3R-tungsten diselenide
functional: rVV10
energy difference ΔE with respect to the trigonal prismatic 2H phase: 1.25 meV atom⁻¹